[SevenNet-0 (machine-learned potential)] InGaO₂ (#156): unit cell volume = 70.94 Å³, number of formula units Z = 1
[MACE-MPA-0 (machine-learned potential)] MgSnP2O8 (C2/m): unit cell volume = 287.3 Å³, number of formula units Z = 2
[PBEsol] Ag₆Zn (#12): cell volume (14 atoms) = 227.8 Å³
[r2SCAN] Ta₃Mo (#71): volume of the conventional unit cell = 138.9 Å³, number of formula units Z = 2
[PBE+D3(BJ)] BeZnSeTe (P3m1): cell volume = 88.53 Å³, number of atoms in the cell = 4
[HSE06] Nb₂PdTe₄ (#12): unit cell volume (14 atoms) = 329.7 Å³
[r2SCAN] NbCoB (Pnma): unit cell volume = 130.2 Å³, number of atoms in the cell = 12
[PBEsol] HfWGeSi₃ (#99): unit cell volume = 89.22 Å³, number of atoms in the cell = 6, volume per atom = 14.87 Å³
[r2SCAN+U] tetragonal spinel manganese orthotitanate: unit cell volume (28 atoms) = 326.8 Å³, volume per atom = 11.67 Å³
[PET-OMAD-S (machine-learned potential)] Cd₂Sn₂HgTe₅ (#2): volume of the conventional unit cell (Z = 1) = 283.4 Å³
[SevenNet-l3i5 (machine-learned potential)] ordered Ba₀.₅Sr₀.₅NbO₃ (#123): volume of the conventional unit cell = 140.2 Å³, number of atoms in the cell = 10
[PBEsol] LaAu5 (P6/mmm): unit-cell volume = 122.8 Å³, number of formula units Z = 1
[r2SCAN] CaI₂ (calcium iodide) (#136): unit-cell volume (Z = 2) = 257.6 Å³, volume per atom = 42.93 Å³
[vdW-DF2] BaAgCu (P-6m2): unit cell volume = 91.05 Å³, number of formula units Z = 1
[optB88-vdW] Sc₂AlN₃ (#71): cell volume (12 atoms) = 126.2 Å³
[r2SCAN] BiAl2Se4 (P4/nnc): unit cell volume = 783.2 Å³, number of formula units Z = 4